hexagonal intermetallic Zr3Pd2ZnAl3 (#189) | r²SCAN | electric field gradient V_zz at Al -2.02 ×10²¹ V/m² | η of the EFG at Al 0.76 | Al quadrupolar coupling constant C_Q (absolute value) 7.15 MHz | highest nuclear quadrupole resonance frequency of aluminum 1.97 MHz
La3Rh2B2N3 (I4/mmm) | r²SCAN | electric field gradient V_zz at Rh 19.8 ×10²¹ V/m² | η of the EFG at Rh 0.00 | electric field gradient V_zz at B -1.57 ×10²¹ V/m² | η of the EFG at B 0.00 | B quadrupolar coupling constant C_Q (absolute value) 1.54 MHz | highest nuclear quadrupole resonance frequency of boron 0.768 MHz